r2SCAN+rVV10 gives Ge42S58 glass (remark: a learned potential made the glass) a volumetric mass density of 3.24 g/cc.

HSE06 gives the La-Ag-Pt compound LaAg2Pt3 in Cmmm, #65 (on the lattice of LaRh2Pt3) a calculated electronic band gap of 0.00 eV.

r2SCAN+rVV10 with HSE06 band edges predicts that a phosphorus-for-arsenic substitution (P_As) in strontium tin arsenide Sr3SnAs4 in Pnma, #62 (site 4c at 0.18 0.25 0.79, in the growth that favours it most) has a defect formation energy ΔHD,q (q = 0, EF = EV) of 0.03 eV.

r2SCAN+rVV10 gives the barium cerium beryllium selenide BaCeBeSe4 in P2_1/m, #11 a formation energy relative to the convex hull of 19 meV per atom, a cohesive energy of 4.79 eV per atom and a crystal density of 5.53 g/cc.

r2SCAN predicts that the Fe-Rh-Ir-Zn compound FeRhIrZn in F-43m, #216 has an imaginary part of the dielectric constant due to interband transitions at 0.5 eV of 19, an imaginary part of the dielectric constant due to interband transitions at 0.75 eV of 11, an imaginary part of the dielectric constant due to interband transitions at 1 eV of 10, an imaginary part of the dielectric constant due to interband transitions at 1.25 eV of 17, an imaginary part of the dielectric constant due to interband transitions at 1.5 eV of 32 and an imaginary part of the dielectric constant due to interband transitions at 2 eV of 35.

r2SCAN predicts that the Si(100)–AuIn2 interface has an interface energy of 0.76 J/m2.

HSE06 + spin-orbit coupling gives the barium hafnium sulfide Ba6Hf5S16 in I4/mmm, #139 a Seebeck coefficient along a at zero doping and T = 900 K of -512 μV K⁻¹.

r2SCAN+rVV10 shifted to the HSE06 gap predicts that Sb2SeS2 in C2/m, #12 has a calculated onset–gap separation (E_onset − E_gap) of 0.08 eV, a direct absorption onset at α = 10 μm⁻¹ of 2.08 eV, a coefficient of direct absorption for 589 nm light of 10 per μm and an ideal solar cell efficiency η (thickness L = 0.5 μm, direct absorption) of 29.7 %.

r2SCAN gives PdSnTe in P213 a volume of 23.6 Å³/atom.

r2SCAN+DMFT at 600 K with a fixed double counting, paramagnetic gives the Nb-Co-Pt compound NbCo2Pt in I4/mmm, #139 (double counting: fixed, kelvin: 600) a band gap of the paramagnetic state from DMFT of 0.0 eV.

r2SCAN+U gives α-Mn2SiO4 a calculated electronic band gap of 2.80 eV.

r2SCAN gives rhombohedral CaUO4 a r.m.s. amplitude of thermal vibration of Ca along the c-axis at T = 298 K of 0.071 Å, an rms displacement of Ca perpendicular to c at 298 K of 0.079 Å, a r.m.s. amplitude of thermal vibration of U along the c-axis at T = 298 K of 0.054 Å, an rms displacement of U perpendicular to c at 298 K of 0.055 Å, a r.m.s. amplitude of thermal vibration of O along the c-axis at T = 298 K of 0.076 Å and an rms displacement of O perpendicular to c at 298 K of 0.079 Å.

r2SCAN gives the Ca-Mg-Al compound Ca3Mg2Al in P4/mmm, #123 an imaginary part of the dielectric constant due to interband transitions at 3 eV of 6.7 and an imaginary part of the dielectric constant due to interband transitions at 5 eV of 2.4.

r2SCAN gives the lithium bismuth fluoride LiBiF6 in R-3, #148 a static dielectric constant of 5.8.

MACE-MPA-0 (machine-learned potential) gives Nb6MoOs in Pmmm a formation energy per atom of -0.15 eV per atom.

r2SCAN predicts that LaGaIrO6 in P-31c has a volume of 13.3 Å³/atom.